First-principles data

r²SCAN+U+rVV10 predicts that RbSrFe2Br8 (P1) has an electron effective mass along the b axis of 13 mₑ.

r²SCAN+rVV10 gives C12H16Cl4N2O6Pt (P-1) a m_e* at 3° from [01−1] of 2.0 mₑ, a m_e* at 19° from [1−1−1] of 2.4 mₑ and a m_e* at 18° from [111] of 5.7 mₑ.

r²SCAN+rVV10 gives RbGeBr3 (Pna21) an electron m* (∥ c) of 0.20 mₑ, an electron effective mass m_e* along the a direction of 1.1 mₑ and an electron effective mass along the b axis of 1.7 mₑ.

DFT (r2SCAN) predicts that CaHf(PO4)2 (P-3m1) has a m_e* in the ab plane of 0.65 mₑ and an electron m* (∥ c) of 0.90 mₑ.

DFT (r2SCAN) predicts that Nb2P4O15 (P-1) has an effective mass m_n* for electrons 19° away from the c axis of 3.6 mₑ, an effective mass of electrons at an angle of 19° to the crystallographic a axis of 9.7 mₑ and a conduction-band effective mass 6° off the ac-plane normal of 34 mₑ.

r²SCAN+rVV10 predicts that PdSiTe3 (C2/m) has an electron effective mass m_e* at 9° from the (001) normal of 0.25 mₑ, an electron effective mass along the b axis of 0.27 mₑ and an effective mass of electrons at an angle of 9° to the crystallographic a axis of 1.1 mₑ.

r²SCAN+rVV10 predicts that molybdenum telluride (MoTe2) (P-6m2) has a m_e* in the ab plane of 0.68 mₑ and an electron m* (∥ c) of 0.75 mₑ.

r²SCAN+rVV10 predicts that Fr3BrF2 (Immm) has an electron effective mass m_e* along the a direction of 0.33 mₑ, an electron effective mass along the b axis of 0.36 mₑ and an electron m* (∥ c) of 0.41 mₑ.

DFT (r2SCAN) predicts that Na2CuBe2O4 (C2/m) has an effective mass of electrons at an angle of 2° to the crystallographic a axis of 17 mₑ and an electron effective mass along the b axis of 20 mₑ.

DFT (r2SCAN) gives silver titanium oxide (Ag2Ti4O9) (C2/m) an electron effective mass along the b axis of 1.3 mₑ and an electron effective mass m_e* along the a direction of 47 mₑ.

r²SCAN+rVV10 predicts that Rb4K2SbAs (P-6m2) has a m_e* in the ab plane of 0.19 mₑ and an electron m* (∥ c) of 0.14 mₑ.

r²SCAN+rVV10 gives C14H15ClN2O2S (P-1) a m_e* at 11° from [1−10] of 4.0 mₑ and a m_e* at 4° from [110] of 4.9 mₑ.

DFT (r2SCAN) gives K2ReH9 (P-62m) a m_e* in the ab plane of 4.4 mₑ and an electron m* (∥ c) of 3.2 mₑ.

DFT (r2SCAN) predicts that rhodium sulfide (Rh2S3) (R-3c) has a m_e* in the ab plane of 1.8 mₑ and an electron m* (∥ c) of 0.85 mₑ.

DFT (r2SCAN) predicts that hafnium tin fluoride (Hf2SnF11) (Ibam) has an electron effective mass along the b axis of 7.0 mₑ, an electron m* (∥ c) of 7.7 mₑ and an electron effective mass m_e* along the a direction of 19 mₑ.

r²SCAN+rVV10 gives barium iron uranium sulfide (Ba3FeUS6) (R-3c) a m_e* in the ab plane of 4.2 mₑ and an electron m* (∥ c) of 1.2 mₑ.

r²SCAN+U gives NiVO(PO4)2 (Pnma) an electron effective mass along the b axis of 16 mₑ.

DFT (r2SCAN) gives K3PdHS2O6Cl2 (Cmc21) an electron effective mass m_e* along the a direction of 0.95 mₑ, an electron m* (∥ c) of 2.5 mₑ and an electron effective mass along the b axis of 3.1 mₑ.

r²SCAN+rVV10 gives AuAsTe2 (P2) an electron mass in a direction 5° away from the perpendicular to the b–c plane of 0.21 mₑ, an electron effective mass along the b axis of 0.38 mₑ and an effective mass m_n* for electrons 5° away from the c axis of 0.60 mₑ.

r²SCAN+U predicts that VWO4 (I41md) has a m_e* in the ab plane of 1.5 mₑ and an electron m* (∥ c) of 6.0 mₑ.

DFT (r2SCAN) predicts that Ba(AsF6)F (P-1) has an electron effective mass at 13° from the b axis of 0.84 mₑ, a m_e* at 26° from [1−1−1] of 1.1 mₑ and a m_e* at 23° from [101] of 1.3 mₑ.

r²SCAN+U gives zinc manganese oxide (Zn2Mn3O8) (Pmn21) an electron m* (∥ c) of 1.5 mₑ, an electron effective mass m_e* along the a direction of 1.6 mₑ and an electron effective mass along the b axis of 2.6 mₑ.

r²SCAN+U gives Ac2MnSnO6 (C2/m) an electron effective mass along the b axis of 0.35 mₑ, an electron mass in a direction 4° away from the perpendicular to the b–c plane of 0.39 mₑ and an effective mass m_n* for electrons 4° away from the c axis of 0.44 mₑ.

r²SCAN+rVV10 gives NaCrSnSe4 (Pm) an effective mass of electrons at an angle of 2° to the crystallographic a axis of 0.33 mₑ, an electron effective mass along the b axis of 0.52 mₑ and an electron effective mass m_e* at 2° from the (001) normal of 1.4 mₑ.